Simulation summary

r2SCAN gives rhombohedral Mn2V3O8 in R-3, #148 a net magnetic moment of 13.0 μB per formula unit. r2SCAN predicts that tetragonal UZnAs2 in P4/nmm, #129 (remark: the magnetic order is undecided) has a net magnetic moment of 3.06 μB per formula unit.